| formula | space group | system | method | remark | result |
|---|---|---|---|---|---|
| Rb4Al2S5 | Pna2_1, #33 | - | r2SCAN+rVV10 and r2SCAN | - | elastic stiffness constant C11 40.5 GPa; elastic stiffness constant C12 18.5 GPa; elastic stiffness constant C13 15.3 GPa; elastic stiffness constant C22 41.5 GPa; elastic stiffness constant C23 17.6 GPa; elastic stiffness constant C33 52.3 GPa |
| Ca2HfRuO6 | P2_1/c, #14 | - | r²SCAN | has imaginary modes; without LO-TO splitting | highest-frequency Γ mode without LO–TO splitting 784 cm^-1 |
| Bi2CuRuO6 | P2_1/c, #14 | - | r²SCAN | - | ΔE_hull 81 meV atom⁻¹; atomization energy per atom 4.27 eV per atom; density 9.06 g cm⁻³; ΔH_f (incl. SOC) -0.997 eV per atom |
| Ba2RuInO6 | Fm-3m, #225 | (111) plane strained biaxially by +1% | SevenNet-0 (machine-learned potential) | not the ground state | min. optical phonon freq. at Γ (imag. as negative) -56.97 cm^-1 |